DFT results

We ran PBEsol on Pd2Y3 (P4/mbm, no. 127) and found that its unit cell volume (10 atoms) is 231.8 Å³.

We ran r2SCAN on Cd2IP (Pna21, no. 33) and found that its unit cell volume is 517.1 Å³ and its number of formula units Z is 4.

We ran PBEsol on InNb2 (I4/mmm, no. 139) and found that its unit cell volume (Z = 2) is 112.9 Å³.

When K5Li15O21Si5 (P1, no. 1) is calculated with r2SCAN, the cell volume V is 499.6 Å³ and the number of atoms in the cell is 46.